compound	space group	theory	result
NaZr2SbTe2	R-3m	DFT-LDA	conventional cell volume (hexagonal axes) 464.4 Å³; number of formula units Z 3
GeBi2S2Te2	I-4m2, no. 119	GGA-PBEsol	conventional cell volume (14 atoms) 379.8 Å³
OsTc7N4	P6_3/mmc, no. 194	r2SCAN meta-GGA	conventional cell volume 266.4 Å³; number of formula units Z 2; volume per atom 11.10 Å³
CdHgO2	Pmmn, no. 59	DFT-LDA	conventional cell volume 103.5 Å³; number of formula units Z 2